Calculated properties

| formula | method | remark | result |
|---|---|---|---|
| cubic CdS (110) grown on ilmenite-type CaSnO$_{3}$ (01$\bar{1}$2) | r2SCAN+rVV10 | - | W$_{sep}$ 0.63 J m⁻²; shortest distance across the interface 2.23 Å; potential step due to the interface dipole 0.88 eV |
| trigonal HfSe$_{2}$ (0001) grown on rhombohedral Ga$_{2}$O$_{3}$ (0001) | r2SCAN+rVV10 | - | W$_{sep}$ 0.40 J m⁻²; shortest distance across the interface 2.90 Å; potential step due to the interface dipole -0.64 eV |
| tetragonal CdZnTe$_{2}$ (112) [zincblende (110)] grown on zinc-blende ZnTe (110) | r2SCAN+rVV10 | - | W$_{sep}$ 0.839 J m⁻²; shortest distance across the interface 2.62 Å; potential step due to the interface dipole -0.0132 eV |
| P21/m Ta2Se3(10-1) on P-43m Cu3TaS4(110) | r2SCAN+rVV10 | this method failed a lab check: work of separation | W$_{sep}$ 0.448 J m⁻² |
| orthorhombic ZrGe$_{2}$ (010) grown on orthorhombic BaTiO$_{3}$ (010) | r2SCAN+rVV10 | this method failed a lab check: work of separation | W$_{sep}$ 1.58 J m⁻² |
| orthorhombic Pd$_{3}$S (111) grown on cubic SrZrO$_{3}$ (100) | r2SCAN+rVV10 | this method failed a lab check: work of separation | W$_{sep}$ 1.47 J m⁻² |
| Pmn21 Cu2MgSiS4(010) on P4mm PbTiO3(100) | r2SCAN+rVV10 | - | W$_{sep}$ 0.584 J m⁻²; shortest distance across the interface 1.99 Å; potential step due to the interface dipole 0.308 eV |
| R3m MoS2(0001) on I4/mmm Ca4As2O(001) | r2SCAN+rVV10 | - | W$_{sep}$ 0.53 J m⁻²; shortest distance across the interface 2.95 Å; potential step due to the interface dipole 1.02 eV |
| hexagonal CdS (11$\bar{2}$0) grown on half-Heusler LiZnN (100) | r2SCAN+rVV10 | - | W$_{sep}$ 0.88 J m⁻²; shortest distance across the interface 2.17 Å; potential step due to the interface dipole 0.62 eV |
| Pm-3m VRh3(110) on P-3m1 Ni2In3(0001) | r2SCAN+rVV10 | - | W$_{sep}$ 3.74 J m⁻²; shortest distance across the interface 2.61 Å; work function difference (film minus the substrate) -0.0296 eV |
| cubic PbTiO$_{3}$ (100) grown on tetragonal BaTiO$_{3}$ (100) | r2SCAN+rVV10 | - | W$_{sep}$ 2.62 J m⁻²; shortest distance across the interface 1.99 Å; potential step due to the interface dipole 3.10 eV |
| L10 MnPt (101) grown on L12 VIr$_{3}$ (111) | r2SCAN+rVV10 | - | W$_{sep}$ 4.73 J m⁻²; shortest distance across the interface 2.65 Å; work function difference (film minus the substrate) -0.39 eV |
| cubic ZnGa$_{2}$O$_{4}$ (111) grown on orthorhombic ScAlN$_{2}$ (100) [wurtzite (11-20)], fit 2 | r2SCAN+rVV10 | - | W$_{sep}$ 2.98 J m⁻²; shortest distance across the interface 1.79 Å; potential step due to the interface dipole -0.834 eV |
| Pm-3m BaMoO3(110) on Pca21 ZrO2(110) | r2SCAN+rVV10 | this method failed a lab check: work of separation | W$_{sep}$ 2.03 J m⁻² |
| R-3m Pt3Te4(0001) on P41212 TeO2(110) | r2SCAN+rVV10 | this method failed a lab check: work of separation | W$_{sep}$ 0.25 J m⁻² |
| rhombohedral B$_{6}$P (0001) grown on cubic ZrO$_{2}$ (111) | r2SCAN+rVV10 | - | W$_{sep}$ 1.97 J m⁻²; shortest distance across the interface 1.42 Å; potential step due to the interface dipole 0.89 eV |
| orthorhombic CaAg (111) grown on cubic CdSe (110) | r2SCAN+rVV10 | this method failed a lab check: work of separation | W$_{sep}$ 1.58 J m⁻² |
| hexagonal ZrNi$_{3}$ (10$\bar{1}$0) grown on cubic YSb (100), fit 2 | r2SCAN+rVV10 | - | W$_{sep}$ 2.30 J m⁻²; shortest distance across the interface 2.50 Å; work function difference (film minus the substrate) 0.691 eV |
| fcc Ag (110) grown on skutterudite IrAs$_{3}$ (110), fit 3 | r2SCAN+rVV10 | this method failed a lab check: work of separation | W$_{sep}$ 2.05 J m⁻² |
| cubic LuS (100) grown on perovskite YScO$_{3}$ (100) | r2SCAN+rVV10 | this method failed a lab check: work of separation | W$_{sep}$ 1.32 J m⁻² |
| orthorhombic Zr$_{2}$Se (100) grown on monoclinic ZrSe$_{3}$ (001) | r2SCAN+rVV10 | this method failed a lab check: work of separation | W$_{sep}$ 1.76 J m⁻² |
| P-6m2 TaN(10-10) on P63/mmc AuSn(10-10) | r2SCAN+rVV10 | - | W$_{sep}$ 0.88 J m⁻²; shortest distance across the interface 2.26 Å; work function difference (film minus the substrate) 1.18 eV |
| PbFCl-type CaHBr (001) grown on chalcopyrite AgInTe$_{2}$ (110) | r2SCAN+rVV10 | - | W$_{sep}$ 0.16 J m⁻²; shortest distance across the interface 3.64 Å; potential step due to the interface dipole -0.02 eV |
| L21 Co$_{2}$FeAl (100) grown on PbFCl-type NdSF (001) | r2SCAN+rVV10 | this method failed a lab check: work of separation | W$_{sep}$ 2.54 J m⁻² |